compound & space group & case & functional & result \\
\hline
Co$_7$Ge$_4$ & P$\bar{6}$m2 & - & r2SCAN + SOC & magnetocrystalline anisotropy energy per unit volume 0.61 MJ/m³; magneto-crystalline anisotropy energy E$_{MCA}$ 0.13 meV per magnetic atom \\
BaGeP$_2$ & I$\bar{4}$2d & - & r2SCAN+rVV10 & ∂E$_g$/∂p -30.8 meV/GPa; calculated hydrostatic deformation potential of the gap (dE_g/dlnV) 1.51 eV; calculated direct band gap deformation potential ∂E$_g$,dir/∂ln V 5.20 eV; B 49.0 GPa \\
Cs5AsP4Se12 & P42/m & - & r2SCAN+rVV10 & mean Bader atomic volume of cesium 38.4 Å³; mean Bader atomic volume of arsenic 17.4 Å³; mean Bader atomic volume of phosphorus 14.7 Å³; mean Bader atomic volume of selenium 36.6 Å³ \\
Sc$_8$As$_3$PTe$_3$ & R$\bar{3}$m & neutral arsenic-on-tellurium antisite, simulation box of 30 atoms & PBEsol & N(E) within ~0.4 eV of E$_F$ 0.546 states/eV per atom \\